Calculated properties

Q: What does r²SCAN+D3(BJ) give for Nb2CN (Pm)?
A: The cell volume is 174.9 Å³ and the number of formula units Z is 4.

Q: What does r²SCAN+rVV10 give for CuIn3As2Se2 (P-4m2, tetragonal)?
A: The conventional cell volume is 209.3 Å³ and the number of formula units Z is 1.

Task: estimate the DFT-PBE result for Cr3B4 (Immm).
Answer: cell volume V 111.6 Å³ and number of atoms in the cell 14

Q: What does SevenNet-l3i5 (machine-learned potential) give for Ta8GaP3 (P422, tetragonal)?
A: The volume of the unit cell (12 atoms) is 192.5 Å³.

Task: estimate the DFT (r2SCAN) result for MgSc2O4 (Fd-3m, cubic).
Answer: unit-cell volume 669.2 Å³, number of atoms in the cell 56 and volume per atom 11.95 Å³

Task: estimate the DFT (r2SCAN) result for Cs3AgO (Pm-3m).
Answer: unit cell volume 201.5 Å³ and number of atoms in the cell 5

Task: estimate the DFT-PBEsol result for In5GaAlAsSb6 (Cm, monoclinic).
Answer: unit-cell volume 891.6 Å³ and number of atoms in the cell 28

Q: What does DFT (r2SCAN) give for MnNiSb (P63mc, hexagonal)?
A: The volume of the unit cell is 101.6 Å³, the number of atoms in the cell is 6 and the volume per atom is 16.94 Å³.